First-principles data

Crystal	Symmetry	Functional	Plasma frequency [eV]	Rms Fermi velocity [×10⁵ m/s]	Resistivity times mean free path [×10⁻¹⁶ Ω m²]	Lowest plasma frequency [eV]	Highest plasma frequency [eV]	Resistivity times mean free path along best axis [×10⁻¹⁶ Ω m²]
Nb₈LaO₁₄	Pbam, #55	DFT (r2SCAN)	1.33	2.33	69.4	0.72	2.04	31.1
PdAg₃F₈	C222, #21	DFT (r2SCAN)	0.66	0.73	114	0.29	0.82	89.0
GaCoIr₂	P4/mmm, #123	DFT (r2SCAN)	4.68	3.93	13.5	4.05	4.96	11.4
Al₃Ga₂Ti₃	Pmmm, #47	DFT (r2SCAN)	3.81	4.40	16.1	3.41	4.21	14.0
Cu₂SmLiP₂	P-3m1, #164	DFT (r2SCAN)	2.08	6.40	75.1	1.97	2.28	66.5
RhPrGe	Pnma, #62	DFT (r2SCAN)	3.34	3.52	17.1	3.02	3.66	14.3
Au₄Pd₃Y₂	C2/m, #12	DFT (r2SCAN)	4.35	5.94	16.2	3.85	4.65	14.3
Sn₃Rh₄Te	Pm, #6	DFT (r2SCAN)	3.28	5.92	28.1	2.22	4.45	15.8